MgZnSi (P6_3/mmc)
functional: DFT-r2SCAN
volume of the unit cell: 106.9 Å³
number of atoms in the cell: 6

Cd3STe2 (Cm)
functional: Stillinger-Weber (force field)
conventional cell volume: 736.9 Å³
number of atoms in the cell: 24

SrZnGa2O5 (C2)
functional: optB88-vdW
conventional cell volume: 236.3 Å³
number of atoms in the cell: 18
volume per atom: 13.13 Å³

K2TeI2Br2 (Amm2)
functional: DFT-r2SCAN
unit cell volume: 1145 Å³
number of formula units Z: 4

Al3GaO6 (R3)
functional: SevenNet-0 (machine-learned potential)
unit cell volume (hexagonal axes): 271.9 Å³
number of atoms in the cell: 30

Hf2V2C3N (Pmmm)
functional: DFT-r2SCAN
unit-cell volume (8 atoms): 86.28 Å³

cubic vacancy-ordered double perovskite Rb2SnI6
functional: PET-MAD-S 1.6 (machine-learned potential)
unit cell volume (36 atoms): 1561 Å³

GaAl4N5 (I4/m)
functional: PET-OMat-S (machine-learned potential)
unit cell volume: 173.6 Å³
number of formula units Z: 2

Hf2PtNiSn2 (R3m)
functional: MACE-MPA-0 (machine-learned potential)
unit cell volume (hexagonal axes, 18 atoms): 365.2 Å³

ZnGaS2Cl (P2/m)
functional: PET-OMAD-S (machine-learned potential)
cell volume V (Z = 1): 98.64 Å³
volume per atom: 19.73 Å³

Hg4SrBi2 (R-3m)
functional: DFT-r2SCAN
unit cell volume (hexagonal axes, Z = 3): 633.3 Å³

Cs3HF2 (P-3m1)
functional: MS0
unit-cell volume (6 atoms): 174.6 Å³

AlSBr (Pmn2_1)
functional: rVV10
unit cell volume (6 atoms): 154.6 Å³

HfCd2 (Fd-3m)
functional: PET-OMat-S (machine-learned potential)
unit cell volume: 510.5 Å³
number of atoms in the cell: 24
volume per atom: 21.27 Å³

Ca3RuCu2 (Pmmm)
functional: DFT-r2SCAN
cell volume V: 582.7 Å³
number of formula units Z: 4
volume per atom: 24.28 Å³

MgZr2O5 (Cmcm)
functional: DFT-PBEsol
volume of the conventional unit cell: 428.1 Å³
number of formula units Z: 4

AlAu3 (Pm-3m)
functional: EAM (force field)
volume of the unit cell: 67.86 Å³
number of atoms in the cell: 4

SnSiGe2C4 (I212121)
functional: PET-OMat-S (machine-learned potential)
unit-cell volume: 405.6 Å³
number of atoms in the cell: 32

Li3IrO4 (Cmmm)
functional: HISS
remark: not the ground state
unit cell volume (Z = 2): 141.9 Å³

Hg3S2Se (P3m1)
functional: PET-OMAD-S (machine-learned potential)
unit cell volume (6 atoms): 158.7 Å³
volume per atom: 26.45 Å³

BeCdZnSe3 (P3m1)
functional: DFT-PBEsol
conventional cell volume: 134.0 Å³
number of atoms in the cell: 6

Cs11La13N2S23 (Pm)
functional: DFT-r2SCAN
cell volume: 1535 Å³
number of atoms in the cell: 49

Sr6SnSiNF (F-43m)
functional: DFT-r2SCAN
unit cell volume (40 atoms): 1100 Å³

Zr2O (P-31m)
functional: DFT-PBEsol
unit cell volume (9 atoms): 139.1 Å³